{"formula": "cubic Na3PSe4", "sg": "I-43m", "xc": "r2SCAN+rVV10", "unit cell volume [Å³]": 379.8, "number of atoms in the cell": 16}
{"formula": "Ag2Au", "sg": "I4/mmm", "xc": "DFT (LDA)", "unit cell volume (6 atoms) [Å³]": 97.65}
{"formula": "SbSCl", "sg": "Pnma", "xc": "r2SCAN+rVV10", "conventional cell volume [Å³]": 303.1, "number of formula units Z": 4}
{"formula": "HgZn5Se2Te4", "sg": "P3m1", "xc": "Stillinger-Weber (force field)", "cell volume [Å³]": 327.9, "number of atoms in the cell": 12, "volume per atom [Å³]": 27.32}
{"formula": "Mo2SbS2", "sg": "P21/m", "xc": "DFT-PBEsol", "unit cell volume [Å³]": 184.7, "number of atoms in the cell": 10, "volume per atom [Å³]": 18.47}
{"formula": "HgZnSe2", "sg": "R-3m", "xc": "PET-MAD-S 1.6 (machine-learned potential)", "unit cell volume (hexagonal axes, 12 atoms) [Å³]": 254.9, "volume per atom [Å³]": 21.24}
{"formula": "MnFe2", "sg": "Fmmm", "xc": "DFT-PBE", "volume of the conventional unit cell [Å³]": 135.4, "number of formula units Z": 4}
{"formula": "rocksalt BaTe", "xc": "DFT-PBEsol", "unit cell volume [Å³]": 334.7, "number of atoms in the cell": 8}
{"formula": "CuAgHPS4", "sg": "P1", "xc": "OFR2", "cell volume V [Å³]": 142.6, "number of atoms in the cell": 8}
{"formula": "Ti5Nb4", "sg": "Fmmm", "xc": "PET-MAD-S 1.6 (machine-learned potential)", "remark": "doubtful: it relaxed to a cell whose proportions differ from the given one's by over 8%", "unit cell volume (Z = 4) [Å³]": 635.9}
{"formula": "NiAg2Al", "sg": "F-43m", "xc": "EAM (force field)", "unit cell volume [Å³]": 254.7, "number of atoms in the cell": 16}
{"formula": "1T-SnSe2", "xc": "r2SCAN+rVV10", "cell volume (Z = 1) [Å³]": 78.98}